Calculated properties

[r2SCAN+rVV10 with HSE06 band edges] tetragonal Al1 Cu1 Se4 Sn1 [I-4], N_Se center, growth conditions most conducive to defect formation (remark: further charges may be stable): E_f(q = 0, EF = E_VBM) = 2.97 eV, E_f(q = -1, EF = E_VBM) = 3.54 eV
[r2SCAN+rVV10 with HSE06 band edges] Cu2CdGeTeSe3 [Cm], interstitial H, in the growth that favours it most: E_f(q = +1, EF = E_VBM) = 1.23 eV, E_f(q = -1, EF = E_VBM) = 2.39 eV
[r2SCAN+rVV10 with HSE06 band edges] AuCl [I41/amd], Au vacancy, in equilibrium with the phases into which the crystal would decompose (remark: further charges may be stable): E_f(q = 0, EF = E_VBM) = 0.61 eV, E_f(q = -1, EF = E_VBM) = 0.88 eV
[r2SCAN with HSE06 band edges] Li4TaNb3O12 [R3], O vacancy, site 9b at 0.01 0.38 0.47, in the growth that favours it most (remark: further charges may be stable): E_f(q = +2, EF = E_VBM) = -5.62 eV, E_f(q = +1, EF = E_VBM) = -1.54 eV, E_f(q = 0, EF = E_VBM) = 2.78 eV
[r2SCAN with HSE06 band edges] monoclinic B2 Cu2 S3 Se1 [C2], V_Se center, growth conditions most conducive to defect formation: E_f(q = +2, EF = E_VBM) = 1.29 eV, E_f(q = +1, EF = E_VBM) = 2.24 eV, E_f(q = 0, EF = E_VBM) = 2.32 eV, E_f(q = -1, EF = E_VBM) = 3.69 eV, E_f(q = -2, EF = E_VBM) = 5.70 eV
[r2SCAN+rVV10 with HSE06 band edges] monoclinic InSe [C2/m], S_Se center, growth conditions most conducive to defect formation: E_f(q = +2, EF = E_VBM) = 0.98 eV, E_f(q = 0, EF = E_VBM) = 0.09 eV
[r2SCAN with HSE06 band edges] stannite Cu2BeSnS4, N_S center, growth conditions most conducive to defect formation: E_f(q = 0, EF = E_VBM) = 2.06 eV, E_f(q = -1, EF = E_VBM) = 2.86 eV
[r2SCAN+rVV10 with HSE06 band edges] rhombohedral Dy1 K1 S2 [R-3m], Pr_Dy center, growth conditions most conducive to defect formation: E_f(q = 0, EF = E_VBM) = 0.10 eV
[r2SCAN+rVV10 with HSE06 band edges] InGeS3 [P-31m], F on S's site, in the growth that favours it most: E_f(q = +1, EF = E_VBM) = -0.01 eV, E_f(q = 0, EF = E_VBM) = 0.99 eV, E_f(q = -1, EF = E_VBM) = 2.00 eV
[r2SCAN with HSE06 band edges] Mg3ZnS4 [P-43m], Zn on Mg's site, in the growth that favours it most: E_f(q = +2, EF = E_VBM) = 0.18 eV, E_f(q = +1, EF = E_VBM) = -0.07 eV, E_f(q = 0, EF = E_VBM) = 0.00 eV
[r2SCAN with HSE06 band edges] Ba3ZnPtO6 [R-3c], Zn vacancy, in the growth that favours it most (remark: further charges may be stable): E_f(q = +1, EF = E_VBM) = 2.72 eV, E_f(q = 0, EF = E_VBM) = 1.75 eV, E_f(q = -1, EF = E_VBM) = 2.81 eV, E_f(q = -2, EF = E_VBM) = 4.24 eV
[r2SCAN with HSE06 band edges] rutile MgF2 [P42/mnm], Ho on Mg's site, in the growth that favours it most (remark: further charges may be stable): E_f(q = +1, EF = E_VBM) = -5.74 eV
[r2SCAN with HSE06 band edges] trigonal Mg1 N2 Zn2 [P-3m1], N_Zn center, chemical potentials set by the host's decomposition products (remark: further charges may be stable): E_f(q = +3, EF = E_VBM) = 1.59 eV, E_f(q = +1, EF = E_VBM) = 2.50 eV, E_f(q = 0, EF = E_VBM) = 2.86 eV, E_f(q = -1, EF = E_VBM) = 3.73 eV, E_f(q = -2, EF = E_VBM) = 5.21 eV, E_f(q = -3, EF = E_VBM) = 7.14 eV
[r2SCAN with HSE06 band edges] monoclinic Ga2Se3, V_Se center, Wyckoff position 4a at (0.13, 0.41, 0.36), chemical potentials most favourable to the defect: E_f(q = +2, EF = E_VBM) = 0.63 eV, E_f(q = +1, EF = E_VBM) = 1.74 eV, E_f(q = 0, EF = E_VBM) = 0.93 eV, E_f(q = -1, EF = E_VBM) = 2.72 eV, E_f(q = -2, EF = E_VBM) = 4.57 eV
[r2SCAN with HSE06 band edges] HgBeS2 [Pna21], Hg on S's site, site 4a at 0.11 0.16 0.6, in the growth that favours it most: E_f(q = +2, EF = E_VBM) = -0.89 eV, E_f(q = 0, EF = E_VBM) = 3.06 eV, E_f(q = -1, EF = E_VBM) = 5.55 eV, E_f(q = -2, EF = E_VBM) = 8.10 eV, E_f(q = -3, EF = E_VBM) = 10.97 eV, E_f(q = -4, EF = E_VBM) = 13.82 eV
[r2SCAN with HSE06 band edges] monoclinic Cu2 Hg1 In2 S5 [Cm], Hg_In center, Wyckoff position 2a at (0.79, 0, 0.81), chemical potentials most favourable to the defect: E_f(q = 0, EF = E_VBM) = 0.51 eV, E_f(q = -1, EF = E_VBM) = 0.54 eV
[r2SCAN+rVV10 with HSE06 band edges] orthorhombic K3 Na2 P3 Sn1 [Cmce], C_P center, 8f site at (0, 0.2, 0.41), most favorable growth conditions for the defect: E_f(q = +3, EF = E_VBM) = 2.87 eV, E_f(q = +2, EF = E_VBM) = 2.51 eV, E_f(q = +1, EF = E_VBM) = 2.54 eV, E_f(q = 0, EF = E_VBM) = 3.03 eV, E_f(q = -1, EF = E_VBM) = 4.25 eV
[r2SCAN with HSE06 band edges] monoclinic Ca5 N6 Si2 [C2/m], N_i center, growth conditions most conducive to defect formation (remark: further charges may be stable): E_f(q = +3, EF = E_VBM) = 1.93 eV, E_f(q = +2, EF = E_VBM) = 2.26 eV, E_f(q = +1, EF = E_VBM) = 1.97 eV, E_f(q = 0, EF = E_VBM) = 2.73 eV, E_f(q = -1, EF = E_VBM) = 4.35 eV, E_f(q = -3, EF = E_VBM) = 8.67 eV
[r2SCAN with HSE06 band edges] o-P2O5, Li_i center, growth conditions most conducive to defect formation (remark: further charges may be stable): E_f(q = +1, EF = E_VBM) = -3.06 eV
[r2SCAN with HSE06 band edges] chalcopyrite CuAlS2, V_Al center, growth conditions most conducive to defect formation: E_f(q = -3, EF = E_VBM) = 6.12 eV
[r2SCAN with HSE06 band edges] ZnAl2S4 [Fd-3m], Fe on Zn's site, in the growth that favours it most: E_f(q = +3, EF = E_VBM) = -0.36 eV, E_f(q = +1, EF = E_VBM) = -1.33 eV, E_f(q = 0, EF = E_VBM) = 0.00 eV, E_f(q = -1, EF = E_VBM) = 2.77 eV
[r2SCAN with HSE06 band edges] rhombohedral O6 Pd1 Sr3 Zn1 [R-3c], H_i center, growth conditions most conducive to defect formation: E_f(q = +1, EF = E_VBM) = -0.75 eV, E_f(q = 0, EF = E_VBM) = 1.72 eV, E_f(q = -1, EF = E_VBM) = 4.71 eV
[r2SCAN+rVV10 with HSE06 band edges] NaCl-type BaS, V_Ba center, growth conditions most conducive to defect formation (remark: further charges may be stable): E_f(q = -2, EF = E_VBM) = 4.91 eV
[r2SCAN with HSE06 band edges] Pb2ZrTiO6 [P4mm], Sm on Pb's site, in the growth that favours it most (remark: further charges may be stable): E_f(q = +1, EF = E_VBM) = -1.69 eV